CsSnVO4 [P3m1, trigonal], temperature: 300; PET-OMAD, anharmonic (SCPH), at 300 K, on a structure that the potential relaxed and DFT didn't; vibrational entropy at 300 K by SCPH in a learned potential: 216.3 J/(mol K)